Simulation summary

According to a search for surface states (r2SCAN+rVV10), MgZnTe2 [I-42d] (remark: may differ on a face or cut of like energy) has a theoretical combined extension of occupied and unoccupied surface states into the gap of 0.00 eV, a theoretical band gap narrowing due to occupied surface states of 0.00 eV and a theoretical in-gap extent of unoccupied surface states below the bulk CBM of 0.00 eV.